Simulation summary

tetragonal Rb2MnI4 (I4/mmm), -0.75% (001) biaxial strain by r2SCAN -> highest Γ-point phonon frequency of the simulation cell 156.0 1/cm, largest local magnetic moment (spin contribution) 4.565 μB, E_strain 0.409 meV per atom, average in-plane stress (tensile positive) -0.205 GPa
cubic TiIrCu4 (F-43m) by r2SCAN -> average volume per atom 12 A^3/atom
orthorhombic Y2NiRhAl (Imm2) by r2SCAN -> shortest Ni–Al bond length 2.49 Å, shortest Rh–Al bond length 2.58 Å, shortest Y–Ni bond length 2.87 Å
rhombohedral lanthanum aluminate (01-12)/cubic manganese sulfide (100) interface by r2SCAN+rVV10 -> closest atomic contact across the interface 2.01 Å
tetragonal MgLa2Y (P4mm) by PBEsol+U -> calculated E_gap 0.0 eV
orthorhombic AgTaS3 (Cmcm), silver-on-tantalum antisite (AgTa), at the chemical potential limit most favorable to the defect by r2SCAN with HSE06 band edges (remark: further charges may be stable) -> ΔE_f(q = 0) with the Fermi energy at the VBM 3.18 eV, ΔE_f(q = -1) with the Fermi energy at the VBM 3.20 eV, ΔE_f(q = -2) with the Fermi energy at the VBM 3.29 eV, ΔE_f(q = -3) with the Fermi energy at the VBM 4.53 eV
orthorhombic CdAs (Pbca) by HSE06 -> calculated E_gap 0.6 eV
monoclinic ZnVSi2O6 (C2/c) by r2SCAN+U -> energy above the convex hull 39 meV per atom, volumetric mass density 3.99 g/cm^3
orthorhombic La3BO3N2 (Pnma), hydrogen interstitial (H_i), at the chemical potential limit most favorable to the defect by r2SCAN with HSE06 band edges -> ΔE_f(q = +1) with the Fermi energy at the VBM -0.95 eV, ΔE_f(q = -1) with the Fermi energy at the VBM 3.01 eV
Ti-Mo-Pd metallic glass (27 at.% Mo and 14 at.% Pd, balance Ti) by r2SCAN (remark: a learned potential made the glass; this method failed its lab check) -> total thermal conductivity at 600 K 10.4 W/(m K)
alpha-quartz SiO2, arsenic atom occupying a silicon lattice site complexed with a phosphorus atom occupying a silicon lattice site (AsSi–PSi) by r2SCAN (remark: the host may rearrange around As_Si–P_Si(0)) -> binding energy of the complex (As_Si[-] + P_Si[+] → (As_Si–P_Si)[0], isolated defects minus complex) 1.93 eV
orthorhombic La2Ru4IrB4 (Fmmm) by r2SCAN -> V_zz(La) -22.5 ×10²¹ V/m², η of the EFG at La 0.89, modulus of the lanthanum nuclear quadrupole coupling e²Qq/h 112 MHz, highest La NQR frequency 22.0 MHz, V_zz(B) 0.88 ×10²¹ V/m²
triclinic Ta2RuTe4 (P-1) by r2SCAN+rVV10 -> maximum ρλ over the transport axes 65.1 ×10⁻¹⁶ Ω m²
triclinic C10H8ClP3 (P-1) by PBEsol+D3 -> orientationally averaged effective hole mass (harmonic average) 1.954 m_0
tetragonal YScTe (P4/nmm) by HSE06 -> maximum magnitude of the atomic-sphere moment μ(Sc) 0.47 μB
rhombohedral MgOsF6 (R-3) by r2SCAN -> per-atom electron population of the occupied Os(5d) states 5.4, barycentre of the filled part of the Os 5d band referenced to the valence band edge E_v -4.06 eV, per-atom electron population of the occupied F(2p) states 5.6, barycentre of the filled part of the F 2p band referenced to the valence band edge E_v -5.90 eV
triclinic In2SiSe3 (P-1) by r2SCAN+rVV10 -> stiffness matrix element C44 9.5 GPa, stiffness matrix element C55 10.6 GPa, stiffness matrix element C66 9.0 GPa, stiffness matrix element C14 -0.6 GPa, stiffness matrix element C15 -5.8 GPa, stiffness matrix element C16 0.5 GPa
rhombohedral Ba2ZnTeO6 (R-3m) by r2SCAN -> V_zz(Zn) 1.01 ×10²¹ V/m², η of the EFG at Zn 0.00, modulus of the zinc nuclear quadrupole coupling e²Qq/h 2.99 MHz, highest Zn NQR frequency 0.896 MHz
C2H6Cd (P21/c), at 4 GPa by rVV10 (remark: without LO-TO splitting) -> highest phonon wavenumber at q = 0 (without LO–TO splitting) 3113 1/cm
cubic U3Ni3Sn4 (I-43d) by r2SCAN -> maximum sphere-projected spin moment 2.16 μB, mean spin splitting ⟨ΔE_s⟩ of the filled bands (topmost 1 eV) 0.019 eV, avg. spin splitting (CBM to CBM + 1 eV) 0.035 eV, largest transport spin polarization 15 %, total energy of the lowest non-AM ordering minus that of the lowest AM ordering 4.1 meV per magnetic atom
tetragonal Ni5InGa2 (I4/mmm) by r2SCAN -> ⟨V_Bader⟩(Ni) 12.1 Å^3, ⟨V_Bader⟩(In) 14.7 Å^3, ⟨V_Bader⟩(Ga) 11.3 Å^3
orthorhombic Cr3Ir13 (Amm2) by PET-OMat-S (machine-learned potential) -> average volume per atom 14 A^3/atom
orthorhombic SrLaAgSe3 (Pnma) by r2SCAN+rVV10 -> calculated minimum direct energy gap 1.94 eV
tetragonal Hf2Rh4Pd2B (I4/mmm) by r2SCAN -> ⟨V_Bader⟩(Hf) 12.5 Å^3, ⟨V_Bader⟩(Pd) 16.2 Å^3, ⟨V_Bader⟩(Rh) 16.7 Å^3, ⟨V_Bader⟩(B) 5.6 Å^3